Formula, Symmetry, Method, Result
SnCoCu2, F-43m, DFT (PBEsol), unit cell volume (16 atoms) 210.2 Å³
Ru, Fm-3m, DFT (PBE), unit cell volume (4 atoms) 55.27 Å³
LaOBr, P4/nmm, BEEF-vdW, unit cell volume (Z = 2) 147.2 Å³
SnCoLa, P4/nmm, DFT (r2SCAN), unit cell volume (Z = 2) 149.3 Å³; volume per atom 24.89 Å³
WOCl4, I4, vdW-DF-cx, unit cell volume 289.0 Å³; number of formula units Z 2
AgMnCaGe2, F222, hybrid DFT (HSE06), unit cell volume (20 atoms) 408.1 Å³; volume per atom 20.41 Å³
Zn6SiO8, Cm, hybrid DFT (HSE06), unit cell volume (Z = 2) 371.1 Å³
Bi3Li11Fr2Te2, R3m, r2SCAN+D4, "unit cell volume (hexagonal axes, Z = 3) 1596 Å³"
FeRh2Al3, P4/mmm, DFT (r2SCAN), unit cell volume (6 atoms) 77.82 Å³; volume per atom 12.97 Å³
Nb3N2, C2/c, DFT (r2SCAN), unit cell volume (40 atoms) 495.2 Å³; volume per atom 12.38 Å³
Ru4Ca2Sr2Si3Ge, I4mm, vdW-DF3-opt2, unit cell volume 506.2 Å³; number of atoms in the cell 24
AlBNAs, R3m, PET-OMAD-S (machine-learned potential), unit cell volume (hexagonal axes) 148.3 Å³; number of atoms in the cell 12; volume per atom 12.36 Å³